tetragonal Sn(100)/orthorhombic Ag2SeO4(011) interface | r2SCAN+rVV10 | minimum atom–atom distance between film and substrate: 2.34 Å | interfacial dipole shift: -1.05 eV
tetragonal YSi2(001)/tetragonal TaAs(001) interface | r2SCAN+rVV10 | minimum atom–atom distance between film and substrate: 2.47 Å
cubic Ca(110)/orthorhombic AlGaN2(100) [wurtzite (11-20)] interface | r2SCAN+rVV10 | minimum atom–atom distance between film and substrate: 2.22 Å | interfacial dipole shift: -1.48 eV
cubic NaCl(100)/cubic Si(111) interface, coincidence cell 4 | r2SCAN+rVV10 | minimum atom–atom distance between film and substrate: 2.30 Å
Pm-3m TbMg(100) on Pbam PbZrO3(001) | r2SCAN+rVV10 | minimum atom–atom distance between film and substrate: 2.20 Å | interfacial dipole shift: 0.27 eV
fcc Cu(111)/monoclinic HfO2(10-1) interface | r2SCAN+rVV10 | minimum atom–atom distance between film and substrate: 1.97 Å | interfacial dipole shift: 0.719 eV
fcc Pt(110)/cubic ZnS(110) interface | r2SCAN+rVV10 | minimum atom–atom distance between film and substrate: 2.28 Å | interfacial dipole shift: 0.902 eV
orthorhombic NiGe(001)/orthorhombic AlGaN2(100) [wurtzite (11-20)] interface | r2SCAN+rVV10 | minimum atom–atom distance between film and substrate: 1.94 Å | interfacial dipole shift: -0.0632 eV
tetragonal WSi2(001)/hexagonal AlN(10-10) interface | r2SCAN+rVV10 | minimum atom–atom distance between film and substrate: 1.81 Å | interfacial dipole shift: 1.16 eV
P-6m2 NbN(10-10) on R-3 In6WO12(11-20) | r2SCAN+rVV10 | minimum atom–atom distance between film and substrate: 1.91 Å | interfacial dipole shift: 1.66 eV
trigonal B2O3(01-11)/cubic C(111) interface | r2SCAN+rVV10 | minimum atom–atom distance between film and substrate: 1.41 Å
tetragonal Nb3Si2(110)/trigonal CaSb2O6(10-11) interface | r2SCAN+rVV10 | minimum atom–atom distance between film and substrate: 1.70 Å | interfacial dipole shift: -0.142 eV
B2 ErMg(100)/tetragonal Cu2ZnGeS4(001) interface | r2SCAN+rVV10 | minimum atom–atom distance between film and substrate: 2.43 Å | interfacial dipole shift: -1.78 eV
Ccce AuSn4(001) on I41/amd ZrSiO4(100) | r2SCAN+rVV10 | minimum atom–atom distance between film and substrate: 2.25 Å | interfacial dipole shift: -0.16 eV
P63/mmc Hf(10-11) on Ima2 Ba2In2O5(100) | r2SCAN+rVV10 | minimum atom–atom distance between film and substrate: 1.94 Å | interfacial dipole shift: 1.01 eV
I4/mmm NbPd3(112) on Pmc21 InGaN2(010) [wurtzite (10-10)] | r2SCAN+rVV10 | minimum atom–atom distance between film and substrate: 1.99 Å | interfacial dipole shift: 0.92 eV
trigonal TiSe2(0001)/rhombohedral AlF3(0001) interface | r2SCAN+rVV10 | minimum atom–atom distance between film and substrate: 3.07 Å | interfacial dipole shift: -0.0750 eV
P63/mmc PtSn(10-10) on P-3m1 BaMg2Bi2(0001) | r2SCAN+rVV10 | minimum atom–atom distance between film and substrate: 2.59 Å
cubic Ir(110)/monoclinic PbTi3O7(100) interface | r2SCAN+rVV10 | minimum atom–atom distance between film and substrate: 1.92 Å | interfacial dipole shift: 1.71 eV
fcc Au(100)/orthorhombic BaTiO3(100) interface | r2SCAN+rVV10 | minimum atom–atom distance between film and substrate: 2.52 Å | interfacial dipole shift: 0.849 eV
δ-NbN(100)/α-CdP2(010) interface | r2SCAN+rVV10 | minimum atom–atom distance between film and substrate: 2.49 Å | interfacial dipole shift: -0.721 eV
bcc Nb(100)/rock-salt MgO(100) interface | r2SCAN+rVV10 | minimum atom–atom distance between film and substrate: 2.44 Å | interfacial dipole shift: 1.96 eV
orthorhombic Cu3Sn(001)/hexagonal AlN(10-10) interface, coincidence cell 2 | r2SCAN+rVV10 | minimum atom–atom distance between film and substrate: 1.98 Å | interfacial dipole shift: 0.519 eV
P-6m2 LiPd(10-10) on Pm-3m LaAlO3(110), fit 2 | r2SCAN+rVV10 | minimum atom–atom distance between film and substrate: 1.87 Å